orthorhombic ScZr₂Fe (space group Imm2); r2SCAN meta-GGA; ρλ along the worst axis 27.6 ×10⁻¹⁶ Ω m²
orthorhombic LaYGe₂ (space group Amm2); r2SCAN meta-GGA; ρλ along the worst axis 58.0 ×10⁻¹⁶ Ω m²; spin polarization P of the electric current 9 %
HfNi5P (space group P4/mmm); r2SCAN meta-GGA; ρλ along the worst axis 28.2 ×10⁻¹⁶ Ω m²
PdSnTe (space group Pca21); r2SCAN meta-GGA; ρλ along the worst axis 91.2 ×10⁻¹⁶ Ω m²